Computed values

Mn₂IrAl (space group Cmcm, #63) by r2SCAN => formation energy -0.6 eV/atom
BaGaSi (space group P6₃/mmc, #194) by r2SCAN => bulk modulus 54 GPa
Na₃Pd₃In₂ (space group P-62m, #189) by r2SCAN => quadrupole coupling size (Pd) 130 MHz, highest NQR line (Pd) 38.7 MHz, field gradient Vzz (In) 4.36 ×10²¹ V/m², field gradient's asymmetry (In) 0.00, quadrupole coupling size (In) 81.3 MHz, highest NQR line (In) 13.6 MHz
Sc2RuAl (space group P4/mmm) by SCAN => formation energy -0.7 eV/atom
Ta₃Ga (space group P4/mmm, #123) by r²SCAN+SOC => computed band gap 0.0 eV
Y₂PdPb (space group P2₁/m, #11) by PET-OMAD-S (machine-learned potential) => formation energy -0.7 eV/atom
Ru₂Si contact on Si(100) by r²SCAN with HSE06 band edges => electron barrier 0.690 eV, hole barrier 0.429 eV
Y₈Si₃AsTe₃ (space group R-3m, #166) by r²SCAN+rVV10 (remark: metallic, and in good metals electrons carry most of the heat) => bulk over shear modulus 1.53, longitudinal sound speed 4.88 km/s, transverse sound speed 2.88 km/s, mean sound speed 3.20 km/s, Debye temperature 313 K, minimum lattice thermal conductivity 0.64 W/(m K)
IrO₂(100) deposited on t-ZrO₂(100) by r²SCAN+rVV10 with HSE06 band edges (remark: this method failed a lab check: a barrier's change between two metals on one substrate) => electron barrier 2.72 eV, hole barrier 2.97 eV
Ag₈PdGa₇O₁₆ (space group C2/m, #12) by r2SCAN => magnetic moment 0.0 μB/atom
Mg₃BN₃ (space group P4/mmm, #123) by GLLB-SC (remark: doubtful) => hole mass (harmonic mean over directions) 1.127 m_e
Cu2GeS3 (space group Cm), Cm order by SCAN => density of states within about 0.4 eV of the Fermi level 0.343 states/eV per atom